Computed values

We ran DFT-r2SCAN on CaYAl6 (space group Pmm2) and found that its ρλ along the worst axis is 22.1 ×10⁻¹⁶ Ω m². When AlNi6Mo (space group P4/mmm) is calculated with DFT-r2SCAN, the ρλ along the worst axis is 28.6 ×10⁻¹⁶ Ω m². When SnAg3Sr3 (space group C2/m) is calculated with DFT-r2SCAN, the ρλ along the worst axis is 110 ×10⁻¹⁶ Ω m². When Sn3Rh6SrSb (space group P-6m2) is calculated with DFT-r2SCAN, the ρλ along the worst axis is 25.5 ×10⁻¹⁶ Ω m². When Tl5AsSe (space group P21/m) is calculated with r2SCAN+rVV10, the ρλ along the worst axis is 90.4 ×10⁻¹⁶ Ω m². When La2RhIr3Sn4 (space group P-4m2) is calculated with DFT-r2SCAN, the ρλ along the worst axis is 48.6 ×10⁻¹⁶ Ω m². When Sc2HfIr3Ge3 (space group Amm2) is calculated with DFT-r2SCAN, the ρλ along the worst axis is 49.9 ×10⁻¹⁶ Ω m². We ran DFT-r2SCAN on In2NbTi3C2 (space group P3m1) and found that its ρλ along the worst axis is 101 ×10⁻¹⁶ Ω m². We ran DFT-r2SCAN on SnPdEr (space group Pnma) and found that its ρλ along the worst axis is 26.8 ×10⁻¹⁶ Ω m². When Ag2Rh3Sr8 (space group Cmmm) is calculated with DFT-r2SCAN, the ρλ along the worst axis is 64.7 ×10⁻¹⁶ Ω m². We ran DFT-r2SCAN on Ga7ZnLa2 (space group P-4m2) and found that its ρλ along the worst axis is 36.6 ×10⁻¹⁶ Ω m². When Zn3PtPd2Mg3 (space group P-62m) is calculated with DFT-r2SCAN, the ρλ along the worst axis is 12.3 ×10⁻¹⁶ Ω m². We ran DFT-r2SCAN on Ga4Zn6Sr (space group P-6m2) and found that its ρλ along the worst axis is 19.6 ×10⁻¹⁶ Ω m². When Sn2Ru2La3 (space group Immm) is calculated with DFT-r2SCAN, the ρλ along the worst axis is 42.7 ×10⁻¹⁶ Ω m². We ran DFT-r2SCAN on Cr4MgS8 (space group R-3m) and found that its ρλ along the worst axis is 84.4 ×10⁻¹⁶ Ω m² and its transport spin polarisation is 96 %. We ran DFT-r2SCAN on IrInSc2O8 (space group Cmmm) and found that its ρλ along the worst axis is 214 ×10⁻¹⁶ Ω m² and its transport spin polarisation is 99 %.